Simulation summary

Crystal  Space group  Theory  Distance to the convex hull [meV atom⁻¹]  Cohesive energy Ec [eV per atom]  Density of states at the Fermi energy [per eV per atom]  γ_band [mJ/(mol K²)]  Density [g/cc]  Spin-orbit-corrected formation energy per atom [eV per atom]
Fe5Pt4  I4/mmm, #139  r2SCAN  61  5.37  0.59  12.42  14.18  -0.238